Calculated properties

[r²SCAN+rVV10] Ba2InTaO6 [Fm-3m]: volume of the unit cell = 567.3 Å³, number of atoms in the cell = 40
[MACE-MPA-0 (machine-learned potential)] FeGa4 [Im-3m, #229]: volume of the unit cell = 167.0 Å³, number of atoms in the cell = 10
[DFT-LDA] Cd2SeTe [I-42d]: volume of the unit cell = 480.6 Å³, number of atoms in the cell = 16, volume per atom = 30.04 Å³
[PET-OMat-S (machine-learned potential)] InGaAl2O6 [R3, #146]: volume of the unit cell (hexagonal axes) = 303.6 Å³, number of atoms in the cell = 30
[rVV10] AuPSe4 [P-1, #2]: volume of the unit cell (Z = 2) = 344.7 Å³
[PET-OMat-S (machine-learned potential)] Sc3Pt2Au [P4/mmm, #123]: volume of the unit cell = 112.0 Å³, number of formula units Z = 1, volume per atom = 18.67 Å³
[DFT (PBEsol)] CsLiTeSe [P3m1, #156]: volume of the unit cell = 139.9 Å³, number of formula units Z = 1
[PET-OMat-S (machine-learned potential)] Sc2AgMg [Cmcm, #63]: volume of the unit cell (Z = 4) = 343.7 Å³
[DFT (PBEsol)] CaZnSiTe4 [I-4, #82]: volume of the unit cell = 450.0 Å³, number of formula units Z = 2, volume per atom = 32.15 Å³
[DFT (PBEsol)] α-quartz-type FePO4 [P3_121, #152] (remark: not the ground state): volume of the unit cell (Z = 3) = 255.4 Å³
[DFT (PBEsol)] scheelite-type ScVO4 [I41/a]: volume of the unit cell (24 atoms) = 247.7 Å³, volume per atom = 10.32 Å³
[PET-OMat-S (machine-learned potential)] LaTaGe [P4/nmm, #129]: volume of the unit cell = 142.5 Å³, number of formula units Z = 2